With r2SCAN meta-GGA, we obtain for ZrFe4Ge2 [Pnnm] a mean Bader basin volume (Zr) of 14.7 Å³, a mean Bader basin volume (Fe) of 12.4 Å³ and a mean Bader basin volume (Ge) of 17.8 Å³.

With HSE06 + spin-orbit coupling, we obtain for p-type transport in Bi2GeTe4 [R-3m] a highest power factor over relaxation time (300 K) of 16 ×10¹⁰ W/(m K² s), a highest power factor over relaxation time (600 K) of 42 ×10¹⁰ W/(m K² s) and a highest power factor over relaxation time (900 K) of 67 ×10¹⁰ W/(m K² s).

Calculations on SiYAlMgOxNy glass (Si:Y:Al:Mg = 73:11:10:6, O:N = 80:20) with r2SCAN+rVV10 (remark: a learned potential made the glass) yield a Cahill-Pohl minimum thermal conductivity at 300 K of 1.2 W/(m K), a Cahill-Pohl minimum thermal conductivity at high temperature of 1.5 W/(m K), a longitudinal speed of sound of 6.78 km/s and a transverse speed of sound of 3.84 km/s.

With r2SCAN+rVV10, we obtain for C10H19NO [P2_1] a gap slope with pressure of 37.4 meV/GPa, a theoretical gap slope with log volume of -0.43 eV, a theoretical least direct gap slope with log volume of -0.43 eV and a hydrostatic bulk modulus of 11.4 GPa.

Calculations on the (111) facet of FO4PV [C2/c] (terminated by O (out of OF) over PO, from the bulk band edges) with HSE06 hybrid DFT yield a surface ionization energy of 8.68 eV.

With r2SCAN+SOC, we obtain for ZrCuGa [P63/mmc] a theoretical band gap of 0.00 eV.

With HSE06 hybrid DFT, we obtain for BaCoRuO6 [P312] a theoretical least direct gap of 1.49 eV.

With revPBE, we obtain for NaCl-type LaS (remark: the same as its TO mode, since it is a metal in this method) a LO phonon at Γ of 244 cm⁻¹.